Mn2VPO7 (Cm), Zn substituting for Mn, 1 in 8 | optPBE-vdW | net spin magnetisation per cell: 35 Bohr magnetons | highest spin magnetic moment among all atomic sites: 4.342 Bohr magnetons
columbite-type SnO2, sodium replacing tin (Na_Sn), 1/8 substitution | PBEsol | net spin magnetisation per cell: 3 Bohr magnetons | highest spin magnetic moment among all atomic sites: 0.391 Bohr magnetons